DFT results

## Y6GeAs3S2 (space group C2/m)
DFT-r2SCAN results
electric field gradient Vzz at Ge: -0.81 ×10²¹ V/m²
η of the EFG at Ge: 0.26
magnitude of CQ(Ge): 3.84 MHz
highest Ge NQR frequency: 0.636 MHz
electric field gradient Vzz at S: 0.83 ×10²¹ V/m²
η of the EFG at S: 0.79

## TiRhAs (titanium rhodium arsenide) (space group P-62m, no. 189)
DFT-r2SCAN results
electric field gradient Vzz at Ti: -1.89 ×10²¹ V/m²
η of the EFG at Ti: 0.70
magnitude of CQ(Ti): 11.3 MHz
highest Ti NQR frequency: 2.29 MHz
electric field gradient Vzz at Rh: -4.53 ×10²¹ V/m²
η of the EFG at Rh: 0.54

## CaSbF6 (space group R-3)
DFT-r2SCAN results
electric field gradient Vzz at Ca: -0.47 ×10²¹ V/m²
η of the EFG at Ca: 0.14
magnitude of CQ(Ca): 0.466 MHz
highest Ca NQR frequency: 0.100 MHz
electric field gradient Vzz at Sb: -0.69 ×10²¹ V/m²
η of the EFG at Sb: 0.01

## TlSrIO6 (space group P-31c, no. 163)
DFT-r2SCAN results
electric field gradient Vzz at Tl: 18.7 ×10²¹ V/m²
η of the EFG at Tl: 0.00
electric field gradient Vzz at Sr: -1.39 ×10²¹ V/m²
η of the EFG at Sr: 0.00
magnitude of CQ(Sr): 10.2 MHz
highest Sr NQR frequency: 1.70 MHz

## Cs3LaCe2Te6 (space group C2/m)
r2SCAN+rVV10 results
electric field gradient Vzz at La: 2.40 ×10²¹ V/m²
η of the EFG at La: 0.03
magnitude of CQ(La): 11.9 MHz
highest La NQR frequency: 2.56 MHz

## C6H4Ag2N4 (space group P21/c, no. 14)
r2SCAN+rVV10 results
electric field gradient Vzz at Ag: -25.2 ×10²¹ V/m²
η of the EFG at Ag: 0.20

## Y-Sc-Mg compound YSc3Mg2 (space group P4/mmm, no. 123)
DFT-r2SCAN results
electric field gradient Vzz at Y: -2.11 ×10²¹ V/m²
η of the EFG at Y: 0.73
electric field gradient Vzz at Mg: -0.07 ×10²¹ V/m²
η of the EFG at Mg: 0.38
magnitude of CQ(Mg): 0.349 MHz
highest Mg NQR frequency: 0.102 MHz

## C6H10Br4FeN2 (space group P21/m)
r2SCAN+rVV10 results
electric field gradient Vzz at N: -4.83 ×10²¹ V/m²
η of the EFG at N: 0.24
magnitude of CQ(N): 2.39 MHz
highest N NQR frequency: 1.94 MHz
electric field gradient Vzz at Fe: 4.42 ×10²¹ V/m²
η of the EFG at Fe: 0.09

## Zr-Ir-Pt compound Zr2IrPt5 (space group Pbam, no. 55)
DFT-r2SCAN results
electric field gradient Vzz at Zr: -0.47 ×10²¹ V/m²
η of the EFG at Zr: 0.50
magnitude of CQ(Zr): 1.98 MHz
highest Zr NQR frequency: 0.569 MHz

## Li2Ga3VO8 (space group P1)
DFT-r2SCAN results
electric field gradient Vzz at V: -1.80 ×10²¹ V/m²
η of the EFG at V: 0.90
magnitude of CQ(V): 2.26 MHz
highest V NQR frequency: 0.443 MHz

## ZnSnSb2 (space group P-4m2)
r2SCAN+rVV10 results
electric field gradient Vzz at Zn: 0.67 ×10²¹ V/m²
η of the EFG at Zn: 0.00
magnitude of CQ(Zn): 1.98 MHz
highest Zn NQR frequency: 0.593 MHz
electric field gradient Vzz at Sn: -1.22 ×10²¹ V/m²
η of the EFG at Sn: 0.00

## SmRu2CP (space group Cmcm, no. 63)
DFT-r2SCAN results
electric field gradient Vzz at P: 0.32 ×10²¹ V/m²
η of the EFG at P: 0.58

## Sc2Rh4Pd2B (scandium rhodium palladium boride) (space group I4/mmm, no. 139)
DFT-r2SCAN results
electric field gradient Vzz at Sc: -0.54 ×10²¹ V/m²
η of the EFG at Sc: 0.00
magnitude of CQ(Sc): 2.90 MHz
highest Sc NQR frequency: 0.621 MHz
electric field gradient Vzz at Rh: -3.97 ×10²¹ V/m²
η of the EFG at Rh: 0.38

## FeCo2RhN (iron cobalt rhodium nitride) (space group P4/mmm, no. 123)
DFT-r2SCAN results
electric field gradient Vzz at Fe: -3.55 ×10²¹ V/m²
η of the EFG at Fe: 0.00
electric field gradient Vzz at Co: -1.37 ×10²¹ V/m²
η of the EFG at Co: 0.47
magnitude of CQ(Co): 13.9 MHz
highest Co NQR frequency: 2.91 MHz

## VO(H2PO4)2 (space group P4/ncc, no. 130)
r2SCAN+U results
electric field gradient Vzz at V: 5.15 ×10²¹ V/m²
η of the EFG at V: 0.00
magnitude of CQ(V): 6.47 MHz
highest V NQR frequency: 1.39 MHz
electric field gradient Vzz at H: 3.69 ×10²¹ V/m²
η of the EFG at H: 0.08

## FeCo6Zn (space group P-6m2)
DFT-r2SCAN results
electric field gradient Vzz at Fe: 0.34 ×10²¹ V/m²
η of the EFG at Fe: 0.00
electric field gradient Vzz at Zn: -0.19 ×10²¹ V/m²
η of the EFG at Zn: 0.00
magnitude of CQ(Zn): 0.548 MHz
highest Zn NQR frequency: 0.164 MHz

## Sc2Mn3Ge (scandium manganese germanide) (space group Ama2, no. 40)
DFT-r2SCAN results
electric field gradient Vzz at Sc: -2.00 ×10²¹ V/m²
η of the EFG at Sc: 0.53
magnitude of CQ(Sc): 10.7 MHz
highest Sc NQR frequency: 2.22 MHz
electric field gradient Vzz at Ge: -3.87 ×10²¹ V/m²
η of the EFG at Ge: 0.19

## Ba-Cu-Ga compound BaCu2Ga3 (space group Cmcm, no. 63)
DFT-r2SCAN results
electric field gradient Vzz at Ba: -10.9 ×10²¹ V/m²
η of the EFG at Ba: 0.18
magnitude of CQ(Ba): 62.2 MHz
highest Ba NQR frequency: 31.3 MHz
electric field gradient Vzz at Cu: -1.61 ×10²¹ V/m²
η of the EFG at Cu: 0.75

## LiVP2O7 (space group P21)
r2SCAN+U results
electric field gradient Vzz at Li: 0.158 ×10²¹ V/m²
η of the EFG at Li: 0.66
magnitude of CQ(Li): 0.153 MHz
highest Li NQR frequency: 0.082 MHz
electric field gradient Vzz at V: -7.88 ×10²¹ V/m²
η of the EFG at V: 0.25

## W-Ru-Ga compound WRu4Ga3 (space group R-3m, no. 166)
DFT-r2SCAN results
electric field gradient Vzz at W: -0.82 ×10²¹ V/m²
η of the EFG at W: 0.00

## Ca4Mg3In2 (space group P-3m1)
DFT-r2SCAN results
electric field gradient Vzz at In: 4.03 ×10²¹ V/m²
η of the EFG at In: 0.00
magnitude of CQ(In): 75.1 MHz
highest In NQR frequency: 12.5 MHz

## CoMoF6 (cobalt molybdenum fluoride) (space group R-3, no. 148)
r2SCAN+U results
electric field gradient Vzz at Co: 9.40 ×10²¹ V/m²
η of the EFG at Co: 0.00
magnitude of CQ(Co): 95.4 MHz
highest Co NQR frequency: 20.4 MHz
electric field gradient Vzz at Mo: 17.4 ×10²¹ V/m²
η of the EFG at Mo: 0.00

## FeAlBr6 (iron aluminum bromide) (space group Cm, no. 8)
r2SCAN+U+rVV10 results
electric field gradient Vzz at Fe: 8.93 ×10²¹ V/m²
η of the EFG at Fe: 0.93
electric field gradient Vzz at Al: -2.94 ×10²¹ V/m²
η of the EFG at Al: 0.82
magnitude of CQ(Al): 10.4 MHz
highest Al NQR frequency: 2.84 MHz

## MgTiWO6 (magnesium titanium tungsten oxide) (space group P-31c, no. 163)
DFT-r2SCAN results
electric field gradient Vzz at Mg: 0.108 ×10²¹ V/m²
η of the EFG at Mg: 0.00
magnitude of CQ(Mg): 0.522 MHz
highest Mg NQR frequency: 0.157 MHz
electric field gradient Vzz at Ti: 1.07 ×10²¹ V/m²
η of the EFG at Ti: 0.00

## CaRhIr2B2 (calcium rhodium iridium boride) (space group Cmmm, no. 65)
DFT-r2SCAN results
electric field gradient Vzz at B: -0.17 ×10²¹ V/m²
magnitude of CQ(B): 0.170 MHz
highest B NQR frequency: 0.085 MHz

## Hf-Nb-Au compound HfNbAu (space group P4/nmm, no. 129)
DFT-r2SCAN results
electric field gradient Vzz at Hf: 0.73 ×10²¹ V/m²
η of the EFG at Hf: 0.00
magnitude of CQ(Hf): 59.6 MHz
highest Hf NQR frequency: 12.8 MHz
electric field gradient Vzz at Nb: 6.72 ×10²¹ V/m²
η of the EFG at Nb: 0.00

## Al8BC5 (space group R-3m, no. 166)
DFT-r2SCAN results
electric field gradient Vzz at B: -0.96 ×10²¹ V/m²
η of the EFG at B: 0.00
magnitude of CQ(B): 0.945 MHz
highest B NQR frequency: 0.473 MHz

## Y-Sc-Ga compound YSc5Ga3 (space group P63/mcm, no. 193)
DFT-r2SCAN results
electric field gradient Vzz at Y: 0.70 ×10²¹ V/m²
η of the EFG at Y: 0.00
electric field gradient Vzz at Ga: 3.05 ×10²¹ V/m²
η of the EFG at Ga: 0.87
magnitude of CQ(Ga): 12.6 MHz
highest Ga NQR frequency: 7.06 MHz

## La-Sc-Ni compound La2ScNi9 (space group R-3m, no. 166)
DFT-r2SCAN results
electric field gradient Vzz at La: -5.75 ×10²¹ V/m²
η of the EFG at La: 0.00
magnitude of CQ(La): 28.6 MHz
highest La NQR frequency: 6.13 MHz
electric field gradient Vzz at Sc: 4.27 ×10²¹ V/m²
η of the EFG at Sc: 0.00

## SrPdIO6 (space group C2, no. 5)
DFT-r2SCAN results
electric field gradient Vzz at Sr: -4.99 ×10²¹ V/m²
η of the EFG at Sr: 0.09
magnitude of CQ(Sr): 36.8 MHz
highest Sr NQR frequency: 6.13 MHz
electric field gradient Vzz at I: 3.66 ×10²¹ V/m²
η of the EFG at I: 0.42

## YFeNiSi2 (yttrium iron nickel silicide) (space group I-4m2, no. 119)
DFT-r2SCAN results
electric field gradient Vzz at Y: -2.92 ×10²¹ V/m²
η of the EFG at Y: 0.06
electric field gradient Vzz at Fe: 1.56 ×10²¹ V/m²
η of the EFG at Fe: 0.44
electric field gradient Vzz at Ni: -0.30 ×10²¹ V/m²
η of the EFG at Ni: 0.65

## CrI2Br (space group C2/m, no. 12)
r2SCAN+U+rVV10 results
electric field gradient Vzz at Cr: -0.37 ×10²¹ V/m²
η of the EFG at Cr: 0.97
magnitude of CQ(Cr): 1.36 MHz
highest Cr NQR frequency: 0.779 MHz
electric field gradient Vzz at I: -44.2 ×10²¹ V/m²
η of the EFG at I: 0.25